First-principles data

formula	space group	functional	calculated min. direct gap [eV]	measured
CZSiS	Pnma	r2SCAN	1.66	Cu2ZnSiS4 (wurtz-stannite, Pmn21): smallest direct gap 3.48 eV (single crystal, E parallel to c, extrapolated to 0 K, piezoreflectance)